crystal & symmetry & theory & longest center-to-vertex distance in the C coordination polyhedron [Å] \\
\hline
orthorhombic C$_{3}$H$_{5}$N$_{3}$O$_{8}$ & Cmc2$_{1}$, #36 & r²SCAN+D3(BJ) & 1.087 \\